Computed values

At the PBEsol+DMFT level, Ti2I5Br (Amm2) (+3% equibiaxial strain in (001), other strain components zero) shows a Sommerfeld constant of 57.736 mJ/(mol K²).

At the PBEsol+DMFT level, VTi3Te8 (R-3m) shows a Sommerfeld constant of 31.66 mJ/(mol K²).

At the PBEsol+DMFT level, SmVO3 (Pnma) shows a Sommerfeld constant of 40.430 mJ/(mol K²).

According to PBEsol+DMFT, IrPd3 (Pm-3m) has a Sommerfeld constant of 11.800 mJ/(mol K²).

According to PBEsol+DMFT, VRu2Si (Fm-3m) (external pressure of 7.5 GPa) (remark: not the ground state) has a Sommerfeld constant of 13.644 mJ/(mol K²).

According to PBEsol+DMFT, TiCo4Ge3 (I4/mmm) has a Sommerfeld constant of 48.520 mJ/(mol K²).

At the PBEsol+DMFT level, gamma-MoNi3 shows a Sommerfeld constant of 10.144 mJ/(mol K²).

At the PBEsol+DMFT level, HfNb2Te6 (P-31m) shows a Sommerfeld constant of 15.525 mJ/(mol K²).

According to PBEsol+DMFT, CoNiTe2O2 (P4mm) (-1.2% biaxial strain in the (001) plane) has a Sommerfeld constant of 41.136 mJ/(mol K²).

According to PBEsol+DMFT, Co2Al2Sn (P-3m1) has a Sommerfeld constant of 10.335 mJ/(mol K²).

According to PBEsol+DMFT, Zr2CoNi (P21/m) (external pressure of 12 GPa) has a Sommerfeld constant of 8.672 mJ/(mol K²).

According to PBEsol+DMFT, KCrTeO6 (P312) (at 5 GPa) has a Sommerfeld constant of 42.822 mJ/(mol K²).

At the PBEsol+DMFT level, LaNiSi2 (R3m) (lattice fixed to that of SrNiSi2) shows a Sommerfeld constant of 5.488 mJ/(mol K²).

At the PBEsol+DMFT level, Ti4Mn3Rh (P4/mmm) shows a Sommerfeld constant of 20.376 mJ/(mol K²).

According to PBEsol+DMFT, NiAs-type TiS (external pressure of 3 GPa) has a Sommerfeld constant of 4.472 mJ/(mol K²).

At the PBEsol+DMFT level, TiV2CN2 (P3m1) shows a Sommerfeld constant of 17.058 mJ/(mol K²).